DFT results

Au$_{2}$CuAgGe$_{8}$P$_{8}$ (P2, No. 3) was studied in PET-OMAD-S (machine-learned potential) (remark: doubtful: the cell and its end members may not have kept one structure), where its energy of mixing ΔE$_{mix}$ (reference states: AuAgGe$_{4}$P$_{4}$ and AuCuGe$_{4}$P$_{4}$, both in space group P2/c) equals -3.656 meV atom⁻¹.